Calculated properties

Calculations on C10H8F3LiN4O (#2) with r2SCAN+rVV10 yield a C44 of 3.9 GPa, a C55 of 9.6 GPa, a C66 of 6.5 GPa, a C14 of 0.6 GPa, a C15 of -7.8 GPa and a C16 of -0.4 GPa.